DFT results

compound  space group  system  method  result
La₂Ir₃AuSi₄  #115  -  r2SCAN  principal component of the electric field gradient at the lanthanum site 6.68 ×10²¹ V/m²; (Vxx − Vyy)/Vzz at the La site 0.49; absolute value of the nuclear quadrupole coupling constant of lanthanum 33.3 MHz; La NQR frequency ν_NQR (highest line) 6.95 MHz
Cs₂AcNp₃O₁₂  #12  -  r2SCAN  Np–O nearest-neighbor distance 1.86 Å; Ac–O nearest-neighbor distance 2.46 Å; Cs–O nearest-neighbor distance 3.17 Å
LiMnGaF6  P-31c  -  r²SCAN+U  convex hull distance ΔE_hull 0.0 meV per atom; density 4.09 g/cm³
Mg₄In₄Ga  #8  -  rMGGAC  electronic density of states near the Fermi level (within about 0.4 eV) 0.386 states/eV per atom
Rb2MoOBr5  I4mm  on the lattice of Cs2MoOBr5  mBEEF  maximum atom-resolved spin moment 0.924 μ_B
Na₄HF₃  #221  -  r2SCAN  E(VB) − E(VB−1) 2.46 eV
ScCoGa  #12  -  r²SCAN with spin–orbit coupling  orbital magnetic moment of scandium with spins along the b axis -0.003 μ_B; orbital magnetic moment of cobalt with spins along the b axis 0.057 μ_B
Zr₆PdSn₂  #189  -  r2SCAN  resistivity–mean free path product along the worst axis 39.4 ×10⁻¹⁶ Ω m²
Nb₄Sn₃  #139  neutral vacancy on the niobium sublattice (V(Nb)) (10-fold site), 35 atoms/cell  PBEsol  electronic density of states near the Fermi level (within about 0.4 eV) 0.597 states/eV per atom
Zn₂BeO₃  #44  p-type transport  HSE06 with spin–orbit coupling  S (600 K, doping 1e+18 cm⁻³) 687 μV K⁻¹; S (600 K, doping 1e+19 cm⁻³) 489 μV K⁻¹; S (600 K, doping 1e+20 cm⁻³) 295 μV K⁻¹; S (600 K, doping 1e+21 cm⁻³) 130 μV K⁻¹
CaInTe₂  #123  -  r²SCAN+rVV10  principal component of the electric field gradient at the calcium site 0.80 ×10²¹ V/m²; (Vxx − Vyy)/Vzz at the Ca site 0.00; absolute value of the nuclear quadrupole coupling constant of calcium 0.789 MHz; Ca NQR frequency ν_NQR (highest line) 0.169 MHz; principal component of the electric field gradient at the indium site 1.94 ×10²¹ V/m²; (Vxx − Vyy)/Vzz at the In site 0.00
bixbyite In₂O₃  #206  aluminum-for-indium substitution (Al(In)), at (0, 0, 0), Wyckoff 8a  HSE06  (2+/0) defect level above the top of the valence band 0.46 eV; (2+/0) defect level below the bottom of the conduction band 2.14 eV
ZrNb3V7Mo  R3m  -  r2SCAN  heat of formation -0.05 eV/atom
Fe₂HfGe  #225  -  r²SCAN+rVV10, without spin-orbit coupling, at 300 K  electron density-of-states effective mass 8.22 m₀; valence-band DOS effective mass 0.84 m₀
AuGeP  #5  T = 600 K  r2SCAN  a-axis lattice thermal conductivity of a single 100 nm grain 4.5 W m⁻¹ K⁻¹; lattice contribution to the thermal conductivity along b within one grain of size 100 nm 6.9 W m⁻¹ K⁻¹; c-axis lattice thermal conductivity of a single 100 nm grain 7.4 W m⁻¹ K⁻¹
Cu₅Zn₇  #12  -  r2SCAN  density of electronic states at εF 0.25 per eV per atom
PbY₂Br₂  #166  -  r²SCAN+rVV10  mean Bader atomic volume of lead 42.3 Å^3; mean Bader atomic volume of yttrium 17.0 Å^3; mean Bader atomic volume of bromine 40.0 Å^3
ordered NaInTe₀.₅S₁.₅  #5  -  r²SCAN+rVV10  heat of formation -0.96 eV/atom
CaW₂O₂(PO₄)₂  #70  -  r²SCAN+U  magnetic transition temperature from mean-field theory (MFT) 560 K; θCW 560 K; bandwidth of the spin-wave dispersion 356 meV
CaY5In6  Immm  -  r2SCAN  hyperbolic bandwidth 0.00 eV; average interband dielectric loss factor ε″ over the 800–2500 nm band 29
TiTaFe₄  #216  -  r2SCAN  volume 13.3 Å³/atom
inverse perovskite K₃AuO  -  (210) surface plane, KAu-terminated, with K₂O beneath, from the bulk band edges  r²SCAN+rVV10  CBM depth below vacuum 2.09 eV
B3 BeTe  -  -  r2SCAN  magnetic moment per atom 0.00 Bohr magnetons per atom
La₃AuZn  #63  -  r2SCAN  La-5d N(EF) per eV per La atom 0.91; La-4f N(EF) per eV per La atom 0.10; Au-5d N(EF) per eV per Au atom 0.11; Zn-3d N(EF) per eV per Zn atom 0.010